| compound | space group | functional | result |
|---|---|---|---|
| KZrS2 | R-3m | r²SCAN | volume of the conventional unit cell (hexagonal axes, 12 atoms) 270.4 Å³ |
| hcp Y | - | PET-OMat-S (machine-learned potential) | unit cell volume (2 atoms) 65.71 Å³ |
| hexagonal N3NbTa2 | P-62c | DFT-LDA | cell volume V (12 atoms) 134.1 Å³ |
| RbHgF | P4/nmm | GGA-PBEsol | cell volume V 151.3 Å³; number of formula units Z 2 |
| trigonal CuF6NaNi | P-31c | r2SCAN+U | conventional cell volume 199.8 Å³; number of atoms in the cell 18 |
| orthorhombic HLaO | Fddd | PET-MAD-S 1.6 (machine-learned potential) | unit-cell volume 828.4 Å³; number of atoms in the cell 48 |
| Li2NiAlO4 | Imma | r2SCAN+U | unit cell volume (Z = 4) 258.6 Å³ |
| tetragonal PPbTa | P4/nmm | HSE | unit cell volume (Z = 2) 119.5 Å³ |
| tetragonal EuInPt2Si | P4/nmm | r²SCAN | unit cell volume 199.2 Å³; number of formula units Z 2 |
| MoPt2-type Ni2V | - | GGA-PBEsol | volume of the unit cell (Z = 2) 65.94 Å³; volume per atom 10.99 Å³ |
| monoclinic BaBi2O4 | C2/m | r2SCAN+D3(BJ) | volume of the unit cell 535.1 Å³; number of formula units Z 4; volume per atom 19.11 Å³ |
| orthorhombic As2U | Pnma | SevenNet-0 (machine-learned potential) | conventional cell volume 256.7 Å³; number of formula units Z 4 |
| tetragonal CdMgSSe | P-4m2 | PET-OMAD-S (machine-learned potential) | unit-cell volume (8 atoms) 202.3 Å³ |
| monoclinic CrMn2Te3 | C2/m | GGA-PBEsol | conventional cell volume (Z = 4) 503.7 Å³; volume per atom 20.99 Å³ |
| Pd3Al | Pm-3m | GGA-PBEsol | cell volume V (Z = 1) 57.03 Å³; volume per atom 14.26 Å³ |
| tetragonal PdPtRhTa | I-4m2 | SevenNet-0 (machine-learned potential) | volume of the conventional unit cell 124.1 Å³; number of atoms in the cell 8; volume per atom 15.51 Å³ |